DFT results

[MS1] tetragonal HfTa2N (#129): volume of the conventional unit cell = 118.6 Å³, number of formula units Z = 2
[HSE06] orthorhombic Y3GaS2 (#71): volume of the conventional unit cell = 271.0 Å³, number of formula units Z = 2
[SevenNet-l3i5 (machine-learned potential)] clinopyroxene MgGeO3 (#15): volume of the conventional unit cell = 452.4 Å³, number of formula units Z = 8, volume per atom = 11.31 Å³
[r2SCAN+rVV10] triclinic BiNb2O7 (#1): volume of the conventional unit cell (Z = 4) = 501.6 Å³
[LDA+U] tetragonal KGdTe4 (#125): volume of the conventional unit cell = 381.5 Å³, number of formula units Z = 2
[PBEsol] beta1-K2UF6: volume of the conventional unit cell = 136.6 Å³, number of formula units Z = 1
[PBE] tetragonal ScTi2AlGe (#139): volume of the conventional unit cell = 354.2 Å³, number of formula units Z = 4
[HSEsol] trigonal CaZnIn(OH)S3 (#164): volume of the conventional unit cell = 293.3 Å³, number of atoms in the cell = 16
[HSE06] Sc8V7O28(NO4) (I-42m): volume of the conventional unit cell = 1096 Å³, number of formula units Z = 2, volume per atom = 11.42 Å³
[PBEsol] monoclinic GaAl3N2As2 (#8): volume of the conventional unit cell = 249.6 Å³, number of atoms in the cell = 16, volume per atom = 15.60 Å³
[rev-vdW-DF2] LaScS2 (P4/mmm): volume of the conventional unit cell (Z = 1) = 87.67 Å³
[r²SCAN] monoclinic CdSe2O5 (#15): volume of the conventional unit cell (Z = 4) = 486.4 Å³, volume per atom = 15.20 Å³
[MACE-MPA-0+D3(BJ) (machine-learned potential)] POCl3 (Pmn21) (remark: doubtful: it relaxed to a cell whose proportions differ from the given one's by over 8%): volume of the conventional unit cell (Z = 2) = 283.0 Å³
[PBE] cubic Y3Se4 (#220): volume of the conventional unit cell = 658.3 Å³, number of formula units Z = 4
[SevenNet-0 (machine-learned potential)] cubic TiRu3B (#221): volume of the conventional unit cell (Z = 1) = 67.38 Å³
[rVV10] YGe2GaSe5 (P3m1): volume of the conventional unit cell = 223.5 Å³, number of formula units Z = 1, volume per atom = 24.83 Å³
[r²SCAN] rhombohedral TiTa2W3Re4 (#166): volume of the conventional unit cell (hexagonal axes) = 472.2 Å³, number of atoms in the cell = 30, volume per atom = 15.74 Å³
[r²SCAN] tetragonal BaPd2Cd2 (#129): volume of the conventional unit cell (10 atoms) = 243.6 Å³, volume per atom = 24.36 Å³
[PBE] orthorhombic LaN (#63): volume of the conventional unit cell = 165.5 Å³, number of formula units Z = 4
[PBE] tetragonal AlInP2 (#115): volume of the conventional unit cell = 93.71 Å³, number of atoms in the cell = 4
[r²SCAN] Hf3In2Ga (Cmcm): volume of the conventional unit cell = 488.6 Å³, number of atoms in the cell = 24
[r2SCAN+U] triclinic Cu7Mn11O24 (#1): volume of the conventional unit cell = 438.9 Å³, number of formula units Z = 1
[r2SCAN+rVV10] monoclinic VCrB8 (#10): volume of the conventional unit cell = 75.10 Å³, number of formula units Z = 1
[HSE06+D3] trigonal (NH4)2TiF6 (#164): volume of the conventional unit cell (Z = 1) = 141.8 Å³
[rVV10] trigonal Zr3Se2Te4 (#164): volume of the conventional unit cell = 265.1 Å³, number of formula units Z = 1, volume per atom = 29.46 Å³
[r2SCAN+rVV10] rhombohedral AgTaO3 (#167): volume of the conventional unit cell (hexagonal axes, 30 atoms) = 360.0 Å³
[HSE12s] rhombohedral Ga3Al2N2P3 (#160): volume of the conventional unit cell (hexagonal axes) = 493.4 Å³, number of formula units Z = 3, volume per atom = 16.45 Å³
[PBEsol] trigonal HfSiC2 (#156): volume of the conventional unit cell (4 atoms) = 52.15 Å³
[optB86b-vdW] rutile MgF2: volume of the conventional unit cell = 66.66 Å³, number of atoms in the cell = 6
[rMS-RPBEl] CaLaMg (I4mm): volume of the conventional unit cell (Z = 2) = 212.0 Å³
[r²SCAN] tetragonal EuTb2S4 (#122): volume of the conventional unit cell (Z = 4) = 604.2 Å³, volume per atom = 21.58 Å³
[r2SCAN+rVV10] β-GeS2 (P21/c): volume of the conventional unit cell (48 atoms) = 1240 Å³, volume per atom = 25.83 Å³